Simulation summary

r2SCAN meta-GGA gives AuMnHf<sub>2</sub> in P4/mmm a nearest neighbours (Hf–Mn) of 2.84 Å and a nearest neighbours (Hf–Au) of 2.95 Å.

r2SCAN meta-GGA gives NiIr<sub>5</sub>Se<sub>8</sub> in F-43m a formation energy of -0.27 eV per atom.

PBE0 predicts that a vacancy of O next to a vacancy of O in hexagonal La2O3 in P-3m1 has a binding energy (positive if they attract) (v_O(+1) + v_O(+2) → v_O–v_O(+3)) of -0.27 eV, a binding energy (positive if they attract) (v_O(+1) + v_O(+1) → v_O–v_O(+2)) of -0.25 eV, a binding energy (positive if they attract) (v_O(0) + v_O(+1) → v_O–v_O(+1)) of -0.02 eV and a binding energy (positive if they attract) (v_O(0) + v_O(0) → v_O–v_O(0)) of -0.37 eV.

r2SCAN meta-GGA predicts that NbCu<sub>3</sub>SeS<sub>3</sub> in R3m has a rms displacement along one axis at 0 K (Cu) of 0.051 Å, a rms displacement along one axis at 0 K (Nb) of 0.034 Å, a rms displacement along one axis at 0 K (Se) of 0.043 Å and a rms displacement along one axis at 0 K (S) of 0.051 Å.

r2SCAN meta-GGA predicts that Ga<sub>2</sub>IrSr<sub>2</sub> in C2/m has a states at Fermi level with spin-orbit coupling of 0.56 per eV per atom.

r2SCAN+rVV10 predicts that ordered RbNaPSe<sub>3</sub> in C2/m has an energy above hull of 14 meV/atom, a cohesive energy of 3.17 eV/atom and a density of 3.49 g/cm³.

r2SCAN+U gives Sn<sub>2</sub>Ti<sub>5</sub>Cu<sub>7</sub>Na<sub>14</sub>O<sub>28</sub> in P-1 (remark: the magnetic order is undecided) a magnetic moment of 0.12 μB per atom.

r2SCAN+rVV10 predicts that CdErCsTe<sub>3</sub> in Cmcm has a rms displacement along one axis at 298 K (Cs) of 0.159 Å, a rms displacement along one axis at 298 K (Er) of 0.115 Å, a rms displacement along one axis at 298 K (Cd) of 0.133 Å and a rms displacement along one axis at 298 K (Te) of 0.117 Å.

r2SCAN+rVV10 gives C<sub>11</sub>H<sub>16</sub>N<sub>4</sub>O in P-1 a formation energy of -0.12 eV per atom.

HSE06 with spin–orbit coupling predicts that electrons in SrTiO3 in P4mm has a Seebeck coefficient at 300 K (doping 1e+18 per cm³) of -508 μV/K, a Seebeck coefficient at 300 K (doping 1e+19 per cm³) of -314 μV/K, a Seebeck coefficient at 300 K (doping 1e+20 per cm³) of -154 μV/K and a Seebeck coefficient at 300 K (doping 1e+21 per cm³) of -74 μV/K.

r2SCAN+rVV10 predicts that NpYK<sub>2</sub>Te<sub>4</sub> in P2/m has a mean Bader charge (K) of 0.79 e, a mean Bader charge (Y) of 1.89 e, a mean Bader charge (Np) of 1.68 e and a mean Bader charge (Te) of -1.29 e.

r2SCAN meta-GGA predicts that ordered Na<sub>1.5</sub>Li<sub>1.5</sub>AlF<sub>6</sub> in Ia-3d has a field gradient Vzz (Na) of -0.42 ×10²¹ V/m², a field gradient's asymmetry (Na) of 0.81, a quadrupole coupling size (Na) of 1.05 MHz, a highest NQR line (Na) of 0.581 MHz, a field gradient Vzz (Li) of -0.008 ×10²¹ V/m² and a field gradient's asymmetry (Li) of 0.00.

HSE06 hybrid DFT gives the point defect In<sub>Sn</sub> in α-SnSe a transition level above valence band (+1/0) of 0.34 eV, a transition level below conduction band (+1/0) of 0.70 eV, a transition level above valence band (0/-1) of 0.35 eV and a transition level below conduction band (0/-1) of 0.69 eV.

r2SCAN meta-GGA gives Pt<sub>5</sub>Pd<sub>5</sub>Ta<sub>2</sub> in C2/m a field gradient Vzz (Ta) of 6.67 ×10²¹ V/m², a quadrupole coupling size (Ta) of 511 MHz and a highest NQR line (Ta) of 109 MHz.

r2SCAN with HSE06 band edges predicts that Ag vacancy in AgCd2AlS4 in I-42m (remark: further charges may be stable) has a transition level above valence band (+1/0) of 0.08 eV, a transition level below conduction band (+1/0) of 2.39 eV, a transition level above valence band (0/-1) of 0.23 eV and a transition level below conduction band (0/-1) of 2.24 eV.

r2SCAN+U gives PtFeMg<sub>2</sub>O<sub>6</sub> in R3 a mean on site force constant (Mg) of 149 N/m, a mean on site force constant (Fe) of 225 N/m, a mean on site force constant (Pt) of 707 N/m and a mean on site force constant (O) of 203 N/m.

r2SCAN with HSE06 band edges gives the point defect O<sub>i</sub> in Mo<sub>3</sub>Bi<sub>10</sub>O<sub>24</sub> in C2 (remark: further charges may be stable) a transition level above valence band (0/-2) of 1.06 eV and a transition level below conduction band (0/-2) of 2.76 eV.

r2SCAN+U+rVV10 gives CrCu<sub>2</sub>Br<sub>6</sub> in C2/c a magnetic moment of 0.22 μB per atom.

r2SCAN with spin–orbit coupling predicts that SiO<sub>2</sub> in P-1 has a valence spin splitting of 0.00 meV, a valence spin splitting coefficient α of 0.00 eV Å, a conduction spin splitting of 0.00 meV and a conduction spin splitting coefficient α of 0.00 eV Å.

HSE06 hybrid DFT gives PdNiRb<sub>2</sub>Cl<sub>6</sub> in Fm-3m a calculated least direct gap of 2.20 eV.

r2SCAN meta-GGA predicts that Hf<sub>2</sub>CBi in P6<sub>3</sub>/mmc has a width of hyperbolic range of 0.00 eV and a mean interband ε2 from 800 to 2500 nm of 28.

r2SCAN meta-GGA predicts that S_As at the TiN(001)/In<sub>0.5</sub>Ga<sub>0.5</sub>As(001) interface (1.44 x 10^14 cm^-2) (remark: the Fermi level reaches a band edge; an idealized interface; this method failed its lab check on Si and Ge) has a shift of the electron barrier (doped less clean) of 0.17 eV.

HSE06 hybrid DFT gives the point defect Va<sub>Co</sub> (q = 0) (4-fold site) in NiCo<sub>2</sub>TiSi<sub>2</sub> in Pmn2<sub>1</sub> (vs. pure elements, 24 atoms/cell) (remark: doubtful: it includes the strain energy of another functional's geometry) a formation energy of 0.85 eV.

r2SCAN meta-GGA predicts that ordered CuGa<sub>0.5</sub>Al<sub>0.5</sub>Se<sub>2</sub> in Aem2 (at the lattice parameters of Cu<sub>2</sub>InAlSe<sub>4</sub>) has a mean distance to the nearest neighbour of 2.424 Å and a mean distance from the Ga site to its 4 nearest neighbours of 2.490 Å.